Calculated properties

[r2SCAN+rVV10] Gd2TeSe2 [Immm]: largest sphere-integrated spin magnetisation = 6.99 μ_B
[DFT (r2SCAN)] arsenopyrite-type RuSbTe, 300 K: Λ_median of heat-carrying phonons = 87 nm, thermal-conductivity-weighted median phonon group velocity = 2.6 km s⁻¹, median τ of heat-carrying phonons = 33 ps
[DFT (r2SCAN)] Mg3PtO2(BO3)2 [C2/m]: rms vibrational amplitude of magnesium along a single axis at T = 0 K = 0.050 Å, rms vibrational amplitude of platinum along a single axis at T = 0 K = 0.024 Å, rms vibrational amplitude of boron along a single axis at T = 0 K = 0.050 Å, rms vibrational amplitude of oxygen along a single axis at T = 0 K = 0.052 Å
[DFT (r2SCAN)] SrCaZnAsP [Cmc21]: strontium electric field gradient (Vzz) = 3.91 ×10²¹ V/m², asymmetry parameter η of the Sr EFG tensor = 0.50, Sr NQCC (absolute value) = 28.9 MHz, max. NQR freq. (Sr) = 4.71 MHz, calcium electric field gradient (Vzz) = 1.51 ×10²¹ V/m², asymmetry parameter η of the Ca EFG tensor = 0.35
[r2SCAN+rVV10] HgLi2Cl4 [P-42m]: E_form = -1.52 eV atom⁻¹
[r2SCAN+U] TiCr2FeO6 [P1]: second-order elastic constant C24 = 6.0 GPa, second-order elastic constant C25 = -0.7 GPa, second-order elastic constant C26 = -0.5 GPa, second-order elastic constant C34 = -0.1 GPa, second-order elastic constant C35 = -0.8 GPa, second-order elastic constant C36 = -2.1 GPa
[rVV10] LaHCl2 [R3m], sheet, 2 ML (remark: doubtful): VBM depth below vacuum = 7.70 eV
[DFT (PBEsol)] NbAl [Pnma]: mean density of states in a window of roughly ±0.4 eV centred on EF = 0.578 states/eV per atom, highest phonon frequency at q = 0 for the cell used in the calculation = 347.4 cm⁻¹
[rVV10] Sb2PS2 [C2/m] (remark: doubtful: the gap is so narrow that the bands may be inverted): electron effective mass = 0.19 m₀
[r2SCAN+rVV10] CuPt2Ba6 [C2/m]: second-order elastic constant C46 = 2.6 GPa
[DFT (r2SCAN)] Pt3In4 [R-3m]: E_form = -0.54 eV atom⁻¹
[r2SCAN+rVV10 and r2SCAN] AlAgGeSe4 [I-4] (remark: signs depend on the cell's orientation): e14 = -0.15 C/m2, e15 = -0.08 C/m2, e31 = 0.06 C/m2, e36 = -0.14 C/m2
[DFT (r2SCAN)] GaPd6Ba2Sb [R-3m]: antimony electric field gradient (Vzz) = 5.80 ×10²¹ V/m², asymmetry parameter η of the Sb EFG tensor = 0.00, Sb NQCC (absolute value) = 76.1 MHz, max. NQR freq. (Sb) = 22.8 MHz
[r2SCAN with HSE06 band edges] huanzalaite (magnesium wolframate), N substitutional on O, 4g position, fractional coordinates 0.28, 0.39, 0.06, growth environment where the defect forms most readily (remark: further charges may be stable): formation energy for EF in the middle of the band gap = 2.44 eV
[DFT (r2SCAN)] TiCu3Ba4O9 [Pm-3n]: electron effective mass = 1.10 m₀
[DFT (r2SCAN)] ZnLa2Si [Pmc21] (remark: doubtful): electron-phonon interaction constant lambda = 0.902, electronic MFP λe (T = 300 K) = 1.380 nm
[hybrid DFT (HSE06)] NbI2F2 [Immm]: calculated band-gap energy = 2.78 eV
[DFT (r2SCAN)] CoPrGe2 [Cmcm]: cobalt electric field gradient (Vzz) = -1.53 ×10²¹ V/m², asymmetry parameter η of the Co EFG tensor = 0.51, Co NQCC (absolute value) = 15.6 MHz, max. NQR freq. (Co) = 3.25 MHz
[r2SCAN+rVV10] TeSe2 [P21] (remark: without LO-TO splitting): highest phonon wavenumber at q = 0 (without LO–TO splitting) = 223 cm⁻¹
[DFT (r2SCAN)] SnGa2La8 [C2/m]: free-carrier plasma energy without interband screening = 2.12 eV, minimum Drude plasma frequency over polarization directions = 1.85 eV, first (lowest) plasmon energy = 10.63 eV, negative of the ratio of the real to the imaginary part of the permittivity at 633 nm = 0.30, αs (opaque sample) = 36 %, fraction of daylight transmitted by a 10-nm-thick film = 20 %
[DFT (r2SCAN)] Sc2IrSi3 [Cm]: R at λ = 450 nm = 50 %, R at λ = 550 nm = 52 %, R at λ = 633 nm = 57 %, R at λ = 650 nm = 57 %
[DFT (r2SCAN)] AgSbSe2 (silver antimony diselenide) [C2/c]: second-order elastic constant C11 = 63.2 GPa, second-order elastic constant C12 = 26.2 GPa, second-order elastic constant C13 = 28.4 GPa, second-order elastic constant C22 = 49.7 GPa, second-order elastic constant C23 = 14.7 GPa, second-order elastic constant C33 = 87.0 GPa
[DFT (r2SCAN)] GaAs (gallium monoarsenide), defect pair of a Se substitutional on As and an As vacancy defect (remark: Se_As–v_As can rearrange into a lower defect): metastable ε(2+/+) − Ev = 0.33 eV
[r2SCAN+D3(BJ)] Hf2SnSSe5 [Cm], +1% uniaxial strain along [010]: calculated smallest direct gap = 0.714 eV
[DFT (r2SCAN)] USrBa2O6 [R-3]: minimum uranium–oxygen bond distance d_min = 2.09 Å, minimum strontium–oxygen bond distance d_min = 2.47 Å, minimum barium–oxygen bond distance d_min = 2.66 Å
[DFT (r2SCAN)] Rh3YH6 [R32]: cell volume per atom = 8.5 A^3/atom
[DFT (r2SCAN)] AlZnBa2 [Imm2], -2.25% (100) biaxial strain (remark: doubtful: the k-mesh, or the interpolation on it, may be too coarse): smallest first-neighbour distance of zinc = 2.555 Å, distance from zinc to the furthest atom in its first coordination sphere = 2.555 Å, strain along the (100) plane normal = 1.518 %
[DFT (r2SCAN)] Ta2La2BaN6 [I4/mmm]: magnetic moment = 0.00 μB/atom
[DFT (r2SCAN)] FeCu5 [C2/m]: cell volume per atom = 11.6 A^3/atom
[r2SCAN+rVV10] ScLaSb [P4/nmm]: free-carrier plasma energy without interband screening = 2.15 eV, minimum Drude plasma frequency over polarization directions = 1.82 eV, first (lowest) plasmon energy = 13.93 eV, αs (opaque sample) = 57 %, fraction of daylight transmitted by a 10-nm-thick film = 43 %, width of the photon-energy range with hyperbolic dispersion = 0.00 eV
[DFT (r2SCAN)] Zn2Au3Sr [P6/mmm]: Au 5d PDOS per atom integrated over occupied states = 9.8, centroid of the occupied Au 5d PDOS (EF = 0) = -4.87 eV, Zn 3d PDOS per atom integrated over occupied states = 10, centroid of the occupied Zn 3d PDOS (EF = 0) = -7.68 eV
[DFT (r2SCAN)] LiGeNbO5 [Pnma]: electron effective mass = 2.80 m₀